Computed values

Formula & Space group & Method & Remark & Total spin moment per formula unit [μB] \\
\hline
Al4SiAs2S & I-42m, no. 121 & HSE06+D3 & - & 0.00 \\
Mn3Ta3Sb2 & Pmm2, no. 25 & DFT-PBE & another spin order may be lower & 5.55 \\
Ba2ZnWO6 & R-3m & DFT-PBEsol & - & 0.00 \\
CsMnI2Br & I4cm & r2SCAN+U+rVV10 & - & 0.00 \\